| Compound | Space group | Theory | Result |
|---|---|---|---|
| Ca2Au2AsP | P3m1 | HSE06 | volume of the conventional unit cell 129.7 Å³; number of formula units Z 1 |
| silver(I) sulfite (Ag2SO3) | P2_1/c | PBEsol | volume of the conventional unit cell (24 atoms) 343.2 Å³ |